Computed values

Formula & Space group & System & Method & Result \\
\hline
BaZn(CN2)2 & Pbca & (001) surface, ending in N over C, from the bulk band edges & HSE06 & surface ionisation energy 6.7 eV \\
TeSe$_{3}$O & P1 & P = 2 GPa & PBEsol & a 3.996 angstrom; cell parameter along the b axis 6.086 angstrom; length of lattice vector c 9.406 angstrom; D$_{calc}$ 5.731 g cm⁻³; mean nearest-neighbour distance 2.260 angstrom; min. O–1NN distance 2.006 angstrom \\
Na$_{2}$PaTe$_{3}$ & C2/m & - & HSE06 & calculated electronic band gap 2.3 eV \\
Li2AuNpO6 & C2/m & - & r2SCAN + spin-orbit coupling & r²SCAN bandgap including SOC 0.61 eV \\
CuTaS$_{3}$ & Pnma & - & r2SCAN+rVV10 & lattice contribution to the thermal conductivity along a at 300 K (Boltzmann transport, r2SCAN functional) 4.36 W/(m·K); b-axis lattice thermal conductivity at 300 K from the Boltzmann transport equation with r2SCAN 16.90 W/(m·K); lattice contribution to the c-axis thermal conductivity at 300 K from Boltzmann transport theory at the r2SCAN level 4.57 W/(m·K); Λ$_{50}$ at 300 K (phonon BTE, r2SCAN) 115.5 nm; isotopically pure average lattice thermal conductivity at 300 K (r2SCAN, BTE) 8.64 W/(m·K); four-phonon contribution to the total scattering rate of heat-carrying phonons at 300 K (BTE, r2SCAN) 5.0 % \\
AlB$_{2}$N$_{3}$ & C2/m & - & HSE06@PBE & calculated electronic band gap 4.4 eV \\
film of orthorhombic GeS (100) on monoclinic Bi$_{2}$O$_{3}$ (010) & - & - & r2SCAN+rVV10 with HSE06 band edges & valence band offset E$_{v}$(GeS) − E$_{v}$(Bi$_{2}$O$_{3}$) 1.95 eV \\
Sc5Mo & Cm & - & r²SCAN & Sc 3d contribution to N(E$_{F}$) in states per eV per Sc atom 0.60; Mo 4d contribution to N(E$_{F}$) in states per eV per Mo atom 0.39 \\
MnP-type PdGe & Pnma & - & HSEsol & formation energy per atom -0.6 eV atom⁻¹ \\
AuNbS$_{2}$ & P6$_{3}$/mmc & - & r²SCAN & average Au Bader charge 0.17 e; average Nb Bader charge 1.53 e; average S Bader charge -0.85 e \\
Ba8Sc2Cr4Hf5V2As2O20 & P4/mmm & - & r²SCAN & D$_{calc}$ 7.10 g cm⁻³; formation energy ΔE$_{cp}$ relative to the most competing phases 33 meV per atom; cohesive energy per atom 6.22 eV atom⁻¹; density of states at the Fermi level 0.12 per eV per atom \\
SrPdAgSb$_{2}$ & P4/nmm & - & r²SCAN & Sr 4d contribution to N(E$_{F}$) in states per eV per Sr atom 0.19; Pd 4d contribution to N(E$_{F}$) in states per eV per Pd atom 0.28; Ag 4d contribution to N(E$_{F}$) in states per eV per Ag atom 0.078; Sb 5s contribution to N(E$_{F}$) in states per eV per Sb atom 0.032; Sb 5p contribution to N(E$_{F}$) in states per eV per Sb atom 0.46 \\